Compound & Symmetry & Method & Remark & Result \\
\hline
NbAs & P-6m2 & r²SCAN & - & Nb 4d PDOS at E_F (states/eV/Nb atom) 0.33; As 4s PDOS at E_F (states/eV/As atom) 0.001; As 4p PDOS at E_F (states/eV/As atom) 0.019 \\
FePt₂O₆ & P3̄1m & r²SCAN & - & N(E_F) including spin-orbit coupling 0.65 per eV per atom; cohesion energy calculated with SO coupling 4.36 eV atom⁻¹ \\
Fm-3m Al(110) on Fm-3m Na2S(110), fit 3 & - & r2SCAN+rVV10 with HSE06 band edges & this method failed a lab check: a barrier's change between two metals on one substrate & electron barrier height 0.461 eV; hole barrier height 3.12 eV \\
Hf₃Ni₄As₄ & Pm & r²SCAN & - & shear modulus G 70.4 GPa; E 183 GPa; Poisson's ratio 0.30; ρ 10.2 g/cc; hydrostatic bulk modulus 149 GPa; universal anisotropic index 0.09 \\